DFT results

| crystal | system | method | remark | diffusion barrier in the (0 0 1) plane [eV] |
|---|---|---|---|---|
| SiC | Fe migration by the interstitial mechanism, 4H, charge 0, unpaired electrons: 2 | CCSD(T) embedded in RPA+ | this method missed its lab check | 2.33 |